{"compound": "Ag3O", "space_group": "P-31m", "method": "linear response in PBEsol", "λ": 0.17}
{"compound": "CrB-type YGe", "method": "linear response in PBEsol", "λ": 0.27}